Within r2SCAN, monoclinic SrS$_3$O$_9$ (P2$_1$, No. 4) is found to have a r²SCAN bandgap excluding SOC of 3.75 eV. Within r2SCAN, Y3In2N5 (Immm) is found to have a lowest zone-center optical phonon frequency (negative if imaginary) of 86.04 cm-1. the Rh (110) [Fm$\bar{3}$m]/Mg$_2$V$_2$O$_7$ (001) [P$\bar{1}$] interface was studied in r²SCAN+rVV10, where its shortest distance across the interface equals 2.05 Å and its potential step due to the interface dipole equals 0.166 eV. Within r²SCAN+rVV10 with HSE06 band edges, Se vacancy in 2H-MoSeS (P63mc) is found to have a ZPL (h⁺ capture at q = -1) of 0.88 eV, a Franck–Condon relaxation energy on hole trapping by the -1 charge state of 0.09 eV, a mean energy of the phonons coupled to hole capture by a centre of charge -1 of 25 meV and an E$_{em}$ (radiative h⁺ capture, initial charge -1) of 0.80 eV. Within r²SCAN+rVV10, monoclinic Cd$_2$Ge$_2$As$_3$P (C2, No. 5) is found to have a cadmium electric field gradient (V$_{zz}$) of 5.13 ×10²¹ V/m², a (V$_{xx}$ − V$_{yy}$)/V$_{zz}$ at the Cd site of 0.45, a germanium electric field gradient (V$_{zz}$) of 0.52 ×10²¹ V/m², a (V$_{xx}$ − V$_{yy}$)/V$_{zz}$ at the Ge site of 0.24, a magnitude of the Ge quadrupole coupling constant of 2.49 MHz and a highest-frequency Ge NQR line of 0.412 MHz. The (10$\bar{1}$0) surface of trigonal cesium potassium sodium phosphide (CsKNaP) (P$\bar{3}$m1, No. 164) (film 4.5 angstroms in thickness) was studied in HSE12s, where its surface electron affinity equals 1.46 eV. Within r2SCAN, orthorhombic yttrium tantalum cobalt antimonide (YTaCo$_2$Sb$_2$) (Pmn2$_1$, No. 31) is found to have a volume of 19.0 Å³/atom. In$_{\mathrm{Nb}}$ (7-fold site) in monoclinic niobium boride (Nb$_3$B$_4$) (C2/m, No. 12) (substituted fraction x = 1/15) was studied in PBEsol, where its substitutional energy equals 3.93 eV. Within r2SCAN, BaSr3O4 (Pm-3m) is found to have a phonon cut-off frequency ν$_{max}$ of 486 cm-1, a frequency of the uppermost LO branch as q → 0 of 461 cm-1, a centroid of the phonon DOS of 199 cm-1, a Debye temperature from the mean lattice vibrational frequency of 382 K, a max. phononic bandgap width of 50 cm-1 and an E$_{ZPE}$ of 37.0 meV/atom. Within PBEsol, tetragonal LaRu$_2$SiAs (I4mm, No. 107) ((001) in-plane biaxial strain of +1%) is found to have a mean density of states in a window of roughly ±0.2 eV centred on E$_F$ of 0.434 states/eV per atom, an elastic strain energy of 3.345 meV/atom and an average of the two in-plane principal stresses (tension taken as positive) of 3.100 GPa. monoclinic Ti$_2$TaAl$_3$ intermetallic (P2/m, No. 10) was studied in MACE-MPA-0 (machine-learned potential), where its lowest zone-center optical phonon frequency (negative if imaginary) equals 97.83 cm-1. In2GaAl2N5 (I-4m2) was studied in SevenNet-l3i5 (machine-learned potential), where its formation energy from the elements equals -0.59 eV per atom. Within r²SCAN+SOC, electron transport in cubic PtBe$_5$ intermetallic (F$\bar{4}$3m, No. 216) (remark: The undoped crystal's own electrons and holes change the coefficient by 10 μV/K or more up to 10¹⁹ per cm³ at 300 K, up to 10²⁰ at 600 K and up to 10²¹ at 900 K, and the second set's often at heavier doping and lower temperature too. Those values, of which some even have their sign reversed, hang on the gap, and on giving electrons and holes the same relaxation time. HSE06 gives these bands a gap of 0.31 eV) is found to have a Seebeck coefficient S at T = 600 K and doping concentration 1e+18 cm⁻³ of 93 uV/K, a Seebeck coefficient S at T = 600 K and doping concentration 1e+19 cm⁻³ of 75 uV/K, a Seebeck coefficient S at T = 600 K and doping concentration 1e+20 cm⁻³ of -98 uV/K and a Seebeck coefficient S at T = 600 K and doping concentration 1e+21 cm⁻³ of -132 uV/K. Within r2SCAN, ScHfN2 (P4/mmm) is found to have a Drude plasma frequency in the a direction of 7.0 eV and a ħω_p,c of 6.7 eV. Within r²SCAN+rVV10, the AlAs (110) [F$\bar{4}$3m]/CuAlO$_2$ (01$\bar{1}$2) [R$\bar{3}$m] interface is found to have an ideal work of separation of 0.642 J m-2, a shortest distance across the interface of 1.81 Å and a potential step due to the interface dipole of 0.681 eV. Ca2Ag2Au (C2/m) was studied in r2SCAN, where its electronic density of states N(E$_F$) with SO coupling equals 0.39 per eV per atom. hexagonal molybdenum ruthenium aluminum carbide (Mo$_6$RuAlC$_4$) (P$\bar{6}$m2, No. 187) was studied in PET-MAD-S 1.6 (machine-learned potential), where its elastic stiffness coefficient c$_{44}$ equals 103.9 GPa, its Poisson's ratio (Hill) equals 0.327, its longitudinal acoustic velocity (polycrystalline average) equals 6.673 km/s, its S-wave velocity of the polycrystalline material equals 3.384 km/s and its Debye characteristic temperature from elastic data equals 491.4 K. Within HSE06, monoclinic sodium titanium selenide (Na$_2$TiSe$_3$) (P2$_1$/m, No. 11) is found to have a calculated E$_g$ of 1.36 eV. Within HSE06, Ti5Fe3 (Cmmm) is found to have a calculated E$_g$ of 0.00 eV. Within r2SCAN, tetragonal Rh$_2$ZnSn intermetallic (P4/mmm, No. 123) is found to have a per-atom electron population of the occupied Sn(5p) states of 2.7 and an E$_F$-referenced center of mass of the occupied Sn 5p partial DOS of -4.66 eV. tetragonal CaRh$_2$Al$_2$ intermetallic (P4/nmm, No. 129) was studied in r2SCAN, where its DOS at E$_F$ equals 0.36 per eV per atom. Within HSE06, orthorhombic yttrium aluminum oxide (Y$_3$AlO$_6$) (Cmc2$_1$, No. 36) is found to have a calculated minimum direct energy gap of 6.21 eV and a calculated E$_{gap}$ with SO coupling of 6.07 eV. tetragonal ordered Mg$_{0.5}$Zn$_{0.5}$Al (I$\bar{4}$m2, No. 119) was studied in r2SCAN, where its volume equals 16.9 Å³/atom. tetragonal lanthanum nickel iridium antimonide (La$_2$Ni$_4$IrSb$_3$) (P$\bar{4}$m2, No. 115) was studied in r2SCAN, where its NN Ni–Ir separation equals 2.51 Å, its NN Ni–Sb separation equals 2.51 Å and its NN La–Sb separation equals 3.33 Å. Within r²SCAN, for the best-conducting or the mean polarisation, ThMnAl (Imma) is found to have a lowest plasmon energy for the electric field along the most conductive direction or averaged over directions of 14.34 eV. hexagonal Mg$_3$NiRh$_2$Zn$_3$ intermetallic (P$\bar{6}$2m, No. 189) was studied in r2SCAN, where its bulk modulus B$_0$ equals 106 GPa. Within r²SCAN+rVV10, K3Ta2AsSe11 (Cc) is found to have a distance to the convex hull of 0.0 meV/atom, a cohesive energy per atom of 3.92 eV per atom, a calculated density of 5.04 g/cc and a formation energy per atom including spin-orbit coupling of -0.842 eV per atom. Within r²SCAN+rVV10, 40.8Al$_2$O$_3$–59.2TiO$_2$ glass (mol%) (remark: a learned potential made the glass) is found to have a harmonic specific heat at 100 K of 0.225 kJ/(kg K), a harmonic specific heat at 150 K of 0.389 kJ/(kg K), a harmonic specific heat at 200 K of 0.529 kJ/(kg K), a harmonic specific heat at 250 K of 0.641 kJ/(kg K), a harmonic specific heat at 300 K of 0.728 kJ/(kg K) and a harmonic specific heat at 400 K of 0.844 kJ/(kg K). Ni6Zn5Sn (Cmmm) was studied in r2SCAN, where its bare Drude plasma energy equals 5.76 eV, its minimum unscreened ħω_p over polarizations equals 5.07 eV, its position of the lowest plasmon resonance equals 14.90 eV, its plasmonic quality factor −ε$_1$/ε$_2$ at 633 nm equals 0.60, its absorptance averaged over the solar spectrum in the opaque limit equals 39 % and its luminous transmittance of a 10 nm thick film equals 40 %. SrSnCuSe3 (P21/m) was studied in PBEsol, where its volume equals 24.7 Å³/atom. trigonal tantalum niobium vanadium carbide (Ta$_3$NbV$_2$C$_6$) (P3m1, No. 156) was studied in PET-OMAD-S (machine-learned potential), where its formation energy from the elements equals -0.60 eV per atom. Within r²SCAN+rVV10, rhombohedral Mg$_{18}$GeSe$_6$S$_{13}$ (R3, No. 146) is found to have a calculated density of 3.31 g/cc, an E$_{hull}$ (compound itself excluded from the hull) of 30 meV/atom and a cohesive energy per atom of 3.98 eV per atom.